Computed values

PET-OMat-S (machine-learned potential) gives SrLa2Ag (P4mm) a unit-cell volume (4 atoms) of 141.3 Å³.

r2SCAN gives Th4C3O (Pm-3m) a unit cell volume of 149.0 Å³ and a number of atoms in the cell of 8.

r2SCAN predicts that PrNi2Sb2 (P4/nmm) has a volume of the conventional unit cell of 199.4 Å³ and a number of formula units Z of 2.

PBEsol gives TiCoNi2Al2 (Amm2) a volume of the unit cell (Z = 2) of 146.8 Å³.